Calculated properties

## Ti-V-Sn compound TiVSn4 in I4/mcm, no. 140
r²SCAN+SOC results
magnetic anisotropy constant: 0.35 MJ/m³
magnetic anisotropy energy: 0.14 meV per magnetic atom
spin magnetisation: 0.07 T

## yttrium lutetium oxide (Y3LuO6) in P3m1, no. 156
LAK results
hole mass (harmonic mean over directions): 1.032 m_e